r²SCAN gives Ba2F6Fe [I4/mmm] (magnetic ordering: ferromagnetic) (remark: doubtful) a c lattice constant of 15.43 Å. r²SCAN gives BaGa6Rh [P4/mmm] an unscreened Drude plasma frequency ħω_p of 4.91 eV, a minimum Drude plasma frequency over polarization directions of 3.45 eV, a lowest volume plasmon energy E_p of 12.71 eV, a plasmonic quality factor −ε_1/ε_2 at 633 nm of 0.49, a solar absorptance at zero transmittance of 36 % and a visible transmittance T_vis at a film thickness of 10 nm of 29 %. r2SCAN+rVV10 gives Sr2HgAs2 [Cmc21] a b-axis electron effective mass of 0.10 mₑ, a m_e* along a of 0.13 mₑ and an effective electron mass in the c direction of 0.13 mₑ. r2SCAN+rVV10 with HSE06 band edges predicts that trigonal SrMg2Sb2(0001) on monoclinic Gd3BiO3(100) (remark: 4f levels left out) has a hole barrier from SrMg2Sb2 into Gd3BiO3 of -1.02 eV and an electron barrier from Gd3BiO3 into SrMg2Sb2 of -0.35 eV. r2SCAN+U gives spodiosite-type Ca2ClCrO4 a calculated bandgap energy of 0.6 eV. r²SCAN gives CoTeSe2 [C2/m] a D(E_F) of 0.39 per eV per atom. r²SCAN predicts that Fe4PtZr [F-43m] has an unscreened Drude plasma frequency ħω_p of 2.98 eV, a lowest volume plasmon energy E_p of 16.06 eV, a plasmonic quality factor −ε_1/ε_2 at 633 nm of 0.18, a solar absorptance at zero transmittance of 38 %, a visible transmittance T_vis at a film thickness of 10 nm of 19 % and an average interband ε₂ between 800 and 2500 nm of 49. r²SCAN predicts that CuMoNi2 [Pmmn] has a net spin moment of 0.0 μB/atom. r²SCAN gives Hf2MgO5 [Cmcm] a direction-averaged coefficient of linear thermal expansion (CLTE) at 300 K of 5.4 ×10⁻⁶ K⁻¹, a mean coefficient of linear thermal expansion from 300 to 1000 K of 6.7 ×10⁻⁶ K⁻¹, a mean linear CTE at 300 K (full QHA) of 5.6 ×10⁻⁶ K⁻¹, a Gruneisen constant at 300 K of 1.07, an isochoric temperature derivative of pressure at 300 K of 2.5 MPa/K and a relative volume increase due to zero-point motion of 0.64 % of volume. r²SCAN predicts that the interface between NiSi2 and Cd2SeTe(110) has a specific interface energy γ_i of 1.02 J/m2. r²SCAN gives Ba2Pd12Si7 [P-6] a barium 5d density of states at the Fermi energy per eV per barium atom of 0.50, a palladium 4d density of states at the Fermi energy per eV per palladium atom of 0.25 and a silicon 3p density of states at the Fermi energy per eV per silicon atom of 0.47. GGA-PBEsol predicts that K2NaTlI4 [P2/m] has a CBM effective mass of 0.48 mₑ. HSE gives In4MgO8Zn [F-43m] (uniaxial strain ε = -2.25% along [111]) a calculated bandgap energy of 3.2 eV. r²SCAN predicts that F9K3Mg2Zn [P-3m1] has an in-plane electron effective mass m*_ab of 0.56 mₑ and an effective electron mass in the c direction of 0.60 mₑ. r²SCAN predicts that Ca4GaPd [C2/c] has an average volume per atom of 30 Å^3/atom. r²SCAN gives InNiSe2 [Cc] a calculated bandgap energy of 0.0 eV.